orthorhombic aluminium tetraoxycarbide (Al4CO4) (Cmc2_1) | HSE06 (remark: doubtful) | hole effective mass (harmonic mean over directions) 5.338 m0
orthorhombic C3H5I5NNb (Pna2_1) | LDA | hole effective mass (harmonic mean over directions) 3.151 m0
trigonal ordered Fr2KI0.5Cl2.5 (P-3m1), at 6 GPa | SCAN+rVV10 | hole effective mass (harmonic mean over directions) 1.161 m0
monoclinic bismuth diselenide (BiSe2) (C2/m) | r2SCAN+D3(BJ) | hole effective mass (harmonic mean over directions) 0.245 m0